Calculated properties

Task: estimate the r2SCAN, harmonic, at constant volume result for stannite Cu2HgSnTe4 (element: Cu).
Answer: harmonic heat capacity at 298 K by r2SCAN 194.4 J/(mol K)

Q: What does r2SCAN+rVV10, harmonic, at constant volume give for BaSb (space group C2/m, no. 12)?
A: The harmonic heat capacity at 298 K by r2SCAN is 49.2 J/(mol K).

Q: What does r2SCAN+rVV10, harmonic, at constant volume give for ScAlSe3 (space group C2/m)?
A: The harmonic heat capacity at 298 K by r2SCAN is 114.5 J/(mol K).

Q: What does r2SCAN+rVV10, harmonic, at constant volume give for TlLuMg3S5 (space group P2/m, no. 10)?
A: The harmonic heat capacity at 298 K by r2SCAN is 229 J/(mol K).

Task: estimate the r2SCAN, harmonic, at constant volume result for tarbuttite (zinc hydroxyphosphate) (Zn2(PO4)(OH)).
Answer: harmonic heat capacity at 298 K by r2SCAN 145.8 J/(mol K)

Q: What does r2SCAN+rVV10, harmonic, at constant volume give for KIrTe2 (space group R-3m) (element: Te)?
A: The harmonic heat capacity at 298 K by r2SCAN is 96.4 J/(mol K).